Computed values

| Formula | Space group | System | experiment | Functional | Remark | Static ε$_r$ |
|---|---|---|---|---|---|---|
| Ca$_3$Cr$_2$Si$_3$O$_{12}$ | Ia$\bar{3}$d | - | - | r2SCAN+U and HSE06 | - | 8.8 |
| Ag$_2$SiS$_3$ | Cc | uniaxial [010] strain of -2% | - | DFT (PBEsol) | doubtful | 10.2 |
| Cu4FeGe2S7 | C2 | - | - | r2SCAN and PBEsol+U | - | 13.2 |
| Co(H3PO4)2(H2PO4)2 | P-1 | - | - | r2SCAN+U+rVV10 and HSE06 | - | 4.9 |
| InVO4 | Cmcm | +1.6% uniaxial strain along [100] | - | r2SCAN meta-GGA | - | 9.0 |
| InGaB$_2$N$_4$ | I$\bar{4}$2m | - | - | r2SCAN+D3(BJ) | - | 14.1 |
| GdRuO$_4$ | P$\bar{1}$ | - | - | r2SCAN and HSE06 | - | 33.2 |
| BaMg$_2$Si$_2$O$_7$ | C2/c | uniaxial [100] strain of -2% | - | r2SCAN meta-GGA | - | 9.1 |
| AgMo$_3$O$_6$(PO$_4$)$_2$ | P2$_1$/m | - | - | r2SCAN+U and HSE06 | - | 11.2 |
| BaPdO3 | P63mc | +2.4% uniaxial strain along [11-20], other dimensions held | - | DFT (PBEsol) | - | 15.6 |
| celestine (SrSO4) | Pnma | - | static permittivity = 11.5 (298 K) | r2SCAN+rVV10 | - | 15.1 |
| RbHf6(CN2)2F21 | Fmm2 | - | - | r2SCANh | - | 7.5 |
| MgCdZn$_2$TeSe$_3$ | Cm | under +0.75% shear between [010] and [001] | - | DFT (PBEsol) | doubtful | 10.1 |
| zincochromite (ZnCr$_2$O$_4$) | - | - | - | r2SCAN+D4, with HSE06's ε∞ | - | 9.2 |
| Sc$_2$AlGaN$_4$ | R3m | - | - | r2SCAN+D3(BJ) | - | 39.1 |
| AlGeO$_3$ | C2/m | - | - | HSE06 hybrid DFT | - | 11.6 |
| Ca4OCl6 | P63mc | - | - | r2SCAN meta-GGA | - | 9.8 |
| BaAgSeF | P4/nmm | - | - | r2SCAN meta-GGA | - | 14.1 |
| LiInSe$_2$ | I$\bar{4}$2d | using the LiGaSe$_2$ cell parameters | unstrained LiInSe2 (orthorhombic, Pna21): static permittivity = 8.5 | r2SCAN+D4 | - | 8.1 |
| Na$_2$PtC$_2$ | P$\bar{3}$m1 | - | - | r2SCAN meta-GGA | - | 13.2 |
| AgScO$_2$ | P6$_3$/mmc | - | - | r2SCAN meta-GGA | - | 12.2 |
| Sr$_3$CaSe$_4$ | Pm$\bar{3}$m | under +3.38% shear between [110] and [001] | - | DFT (PBEsol) | - | 12.8 |
| HgCdTe$_2$ | R3m | - | - | HSE06+D3 | - | 13.1 |
| AlGa$_3$S$_2$Se$_4$ | Cm | - | - | DFT (PBEsol) | - | 8.2 |